Formula; Functional; Result
cubic lead titanate (100) on top of PtGeSe(010); r2SCAN+rVV10 with HSE06 band edges; "VBO (PbTiO3 relative to PtGeSe) -0.486 eV; CBO (PbTiO3 relative to PtGeSe) 1.32 eV"
R-3m NaScO2(0001) on Fm-3m SnF3(111); r2SCAN+rVV10 with HSE06 band edges; "VBO (NaScO2 relative to SnF3) 0.88 eV; CBO (NaScO2 relative to SnF3) 2.70 eV"